DFT results

Q: What does TM give for hexagonal Y<sub>3</sub>MnAl<sub>3</sub>SiGe [P-6] (remark: another spin order may be lower)?
A: The total magnetic moment per formula unit is 1.90 Bohr magnetons.

Task: estimate the r2SCANh result for trigonal Sr<sub>8</sub>Pt<sub>7</sub>ZrTe<sub>8</sub>O<sub>48</sub> [P312].
Answer: net magnetic moment 0.00 μB per formula unit

Task: estimate the r²SCAN result for triclinic KCuUS<sub>4</sub> [P-1].
Answer: magnetic moment per formula unit 0.00 μB

Q: What does GGA-PBEsol give for orthorhombic V<sub>3</sub>CrO<sub>8</sub> [Cmmm] (remark: another spin order may be lower)?
A: The net moment is 4.96 μB/formula unit.

Task: estimate the r2SCAN+rVV10 result for Cu3AuAl4Te8 [P1].
Answer: net moment per formula unit 0.00 μB

Task: estimate the HSE06+D3 result for CuIn3Sb2Te2 [P-4m2].
Answer: magnetic moment 0.00 μB per formula unit

Task: estimate the r2SCAN+U result for monoclinic Na<sub>2</sub>MnRuO<sub>4</sub> [C2/m] (remark: the magnetic order is undecided).
Answer: net magnetic moment 3.00 μB per formula unit

Task: estimate the r²SCAN result for B2 Co4 Cu1 Hf3 [P4/mbm].
Answer: net moment 3.9 μB/formula unit

Task: estimate the r²SCAN result for Rb2TeO4 [C2/m].
Answer: total spin moment 0.00 μB/formula unit

Q: What does r2SCAN+rVV10 give for SmCuS2 [P21/c] (remark: 4f moments left out)?
A: The magnetic moment per formula unit is 0.00 μB.

Task: estimate the DFT-LDA result for stannite-type Cu<sub>2</sub>FeGeSe<sub>4</sub>.
Answer: magnetic moment 0.00 μB per formula unit

Q: What does r2SCAN+rVV10 give for monoclinic C<sub>14</sub>H<sub>16</sub>CuN<sub>2</sub>O<sub>6</sub> [P2<sub>1</sub>/c]?
A: The total spin moment is 0.00 μB per formula unit.

Q: What does r2SCAN+rVV10 give for triclinic C<sub>24</sub>H<sub>32</sub>N<sub>10</sub>NiO<sub>10</sub> [P-1]?
A: The magnetic moment per formula unit is 2.00 μB.

Q: What does r²SCAN give for hexagonal Zr<sub>2</sub>TaPbC<sub>2</sub> [P6<sub>3</sub>/mmc]?
A: The total spin moment per formula unit is 0.00 μB.

Task: estimate the r²SCAN result for monoclinic LaMo<sub>3</sub>N<sub>5</sub> [Pm].
Answer: total spin moment 0.00 μB/formula unit

Task: estimate the r²SCAN result for cubic Cu<sub>12</sub>Ti<sub>5</sub>O<sub>16</sub> [I23].
Answer: net moment per formula unit 0.00 μB

Q: What does HSE12s give for trigonal CoNi<sub>3</sub>Cu<sub>2</sub> [P-3m1]?
A: The total magnetic moment is 5.03 μB/formula unit.

Q: What does HSE06+D3 give for RbNaSnSbBr [R3m]?
A: The total magnetic moment per formula unit is 0.00 Bohr magnetons.

Q: What does PBE+U give for cubic Ni<sub>3</sub>NF<sub>12</sub> [Im-3m] (remark: another spin order may be lower)?
A: The magnetic moment per formula unit is 4.99 μB.

Q: What does HSE06+D3 give for monoclinic Mg<sub>3</sub>SbAs [C2/m]?
A: The magnetic moment per formula unit is 0.00 μB.

Task: estimate the PBEsol+U+SOC result for GdAgOSe [P4/nmm] (remark: another spin order may be lower).
Answer: total magnetic moment 6.96 μB per formula unit

Task: estimate the r²SCAN result for orthorhombic Sc<sub>3</sub>B<sub>5</sub>O<sub>12</sub> [Pmna].
Answer: net magnetic moment 0.00 μB/formula unit

Task: estimate the r²SCAN result for trigonal Al<sub>5</sub>MoN<sub>4</sub> [P3m1].
Answer: net moment per formula unit 0.00 μB

Q: What does r2SCAN+rVV10 give for monoclinic As<sub>2</sub>Se<sub>3</sub> [C2]?
A: The magnetic moment is 0.00 μB/formula unit.

Task: estimate the GGA-PBEsol result for rhombohedral CoPd<sub>2</sub>Ni<sub>4</sub> [R3m] (remark: another spin order may be lower).
Answer: net moment per formula unit 4.85 μB

Q: What does r²SCAN give for NdPdSb [P63/mmc] (remark: 4f moments left out)?
A: The total magnetic moment is 0.00 μB per formula unit.

Task: estimate the r²SCAN result for Sr2OI2 [Ibam].
Answer: net moment 0.00 μB/formula unit

Q: What does DFT-LDA give for ZnCd2Mn3Te6 [P312] (remark: not the ground state)?
A: The net magnetic moment is 13.52 μB per formula unit.

Task: estimate the r²SCAN result for Ba2SrAu2Al2O5 [I212121].
Answer: total spin moment 0.00 μB per formula unit

Task: estimate the r2SCAN+rVV10 result for cubic Hg<sub>3</sub>Cl<sub>2</sub> [Pa-3].
Answer: total magnetic moment per formula unit 0.00 μB

Task: estimate the r²SCAN result for Fe3HfO8 [Immm].
Answer: net moment per formula unit 0.00 μB

Task: estimate the r²SCAN result for tetragonal Hf<sub>4</sub>MnPd [P4/mmm].
Answer: total spin moment 3.7 μB per formula unit